{"formula": "Hf5Mn4Zn", "sg": "P4/mmm", "xc": "r2SCAN meta-GGA", "average Bader charge of Hf [e]": 1.05, "average Bader charge of Mn [e]": -1.05, "average Bader charge of Zn [e]": -1.04}
{"formula": "Fe2PuCl8", "sg": "C2/m", "xc": "r2SCAN+U+rVV10", "average Bader charge of Fe [e]": 1.37, "average Bader charge of Pu [e]": 2.18, "average Bader charge of Cl [e]": -0.61}